{"compound": "Y2LaK3Te6", "space_group": "C2/m, no. 12", "method": "r2SCAN+rVV10 shifted to the HSE06 gap", "refractive index at long wavelengths": 2.46, "electronic permittivity": 6.04, "refractive index at 589 nm": 2.74, "birefringence at long wavelengths": 0.157, "birefringence at 589 nm": 0.273, "onset of direct absorption at 1 per μm [eV]": 2.82}
{"compound": "SnCdCs2Te4", "space_group": "I-42m, no. 121", "method": "r2SCAN+rVV10 shifted to the HSE06 gap", "refractive index at long wavelengths": 2.52, "electronic permittivity": 6.36, "refractive index at 589 nm": 2.89, "birefringence at long wavelengths": 0.259, "birefringence at 589 nm": 0.337, "onset of direct absorption at 1 per μm [eV]": 2.33}
{"compound": "GaBa3S4Br", "space_group": "Pnma, no. 62", "method": "r2SCAN+rVV10 shifted to the HSE06 gap", "refractive index at long wavelengths": 2.16, "electronic permittivity": 4.65, "refractive index at 589 nm": 2.23, "birefringence at long wavelengths": 0.050, "birefringence at 589 nm": 0.054, "Abbe number": 21}
{"compound": "Te6O11Cl2", "space_group": "Cmcm, no. 63", "method": "r2SCAN+rVV10 shifted to the HSE06 gap", "refractive index at long wavelengths": 2.22, "electronic permittivity": 4.93, "refractive index at 589 nm": 2.31, "birefringence at long wavelengths": 0.087, "birefringence at 589 nm": 0.103, "Abbe number": 19}